Pd5SbTe [P4/mmm] by r2SCAN meta-GGA -> volume per atom 17.9 Å3/atom